Simulation summary

r2SCAN+rVV10 predicts that MgYLa2Te5 (Cmc2_1, no. 36) has a heat of formation of -1.60 eV per atom.

r2SCAN gives EuC2 (I4/mmm, no. 139) a reflectance at 450 nm of 8 %, a reflectance at 550 nm of 11 %, a reflectance at 633 nm of 22 % and a reflectance at 650 nm of 24 %.

r2SCAN predicts that hR24-WB3 has a lowest zone-center optical phonon frequency (negative if imaginary) of 189.8 cm^-1.

r2SCAN shifted to the HSE06 gap predicts that SrCO3 (C2/m) has a long-wavelength limit of the optical refractive index n∞ of 1.62, an ε∞ of 2.62, a refractive index n (λ = 589 nm) of 1.63, an optical birefringence (λ → ∞) of 0.173, a birefringence Δn at 589 nm of 0.181 and an Abbe number of 67. In experiments on SrCO3 (aragonite type, Pnma), the refractive index is 1.62 (average over the principal directions). In experiments on SrCO3 (strontianite, Pnma), the size of the birefringence is 0.15 (single crystal, at 589 nm).

r2SCAN predicts that AlInSc2N4 (P2/m, no. 10) (+3.6% uniaxial strain along [100], other dimensions held) has a calculated min. direct gap of 1.932 eV.

r2SCAN predicts that BeZnSi2N4 (I-4, no. 82) (at 600 K) has a κph of 21 W/mK, a κ_lat without phonon-isotope scattering of 22 W/mK, a phonon thermal conductivity for a grain size of 100 nm of 12 W/mK, a lattice thermal diffusivity of 5.7 mm²/s, a CV/V of 3.79 MJ/(m³ K) and an anharmonic phonon linewidth as a percentage of phonon frequency (weighted by heat capacity) of 0.92.

r2SCAN+rVV10 predicts that WTeSe (P-6m2) (at 300 K) has a median group speed of heat-carrying modes in the direction of poorest heat conduction of 1.3 km s⁻¹ and a median τ of heat-carrying phonons along the direction of lowest κ of 110 ps.

r2SCAN predicts that a (20-23)-oriented surface of Sn2Mo (P6_222, no. 180) has a γ_surf of 1.20 J/m^2.

r2SCAN+U gives NpK2Cs3F9 (P-3m1, no. 164) an energy above the convex hull of 35 meV/atom and a ρ of 4.25 g/cm³.

PBEsol predicts that Al5Nb3 (Cmmm, no. 65) (remark: without LO-TO splitting) has a highest optical phonon frequency at Γ of 352 cm^-1.

r2SCAN gives TaNb14Ga (P4/mmm) a first-neighbor distance r(Nb–Nb) of 2.83 angstrom, a shortest Ta–Nb distance of 2.85 angstrom and a shortest Nb–Ga distance of 2.88 angstrom.

r2SCAN+rVV10 gives CdTl2CsCl5 (I4/mcm, no. 140) a shortest Cd–Cl distance of 2.46 angstrom, a shortest Tl–Cl distance of 3.11 angstrom and a shortest Cs–Cl distance of 3.54 angstrom.